RbAuI3 (C2/m) by optB88-vdW → unit-cell volume (20 atoms) 810.6 Å³
ScZnRbF6 (F-43m) by r²SCAN → unit-cell volume (Z = 4) 540.0 Å³